DFT results

At the r2SCAN level, Nb2La2Ca3BaO12 [Pm, no. 6] shows a unit cell volume of 295.3 Å³ and a number of formula units Z of 1.

According to vdW-DF-cx, LiRhH [P4/mmm] has a unit cell volume of 27.42 Å³, a number of formula units Z of 1 and a volume per atom of 9.140 Å³.